Calculated properties

With HSE06 + SOC, we obtain for valence-band holes in As1 Ca4 O1 P1 in I4mm a thermopower at 600 K for a doping level of 1e+18 cm⁻³ of 610 uV/K, a thermopower at 600 K for a doping level of 1e+19 cm⁻³ of 413 uV/K, a thermopower at 600 K for a doping level of 1e+20 cm⁻³ of 228 uV/K and a thermopower at 600 K for a doping level of 1e+21 cm⁻³ of 95 uV/K.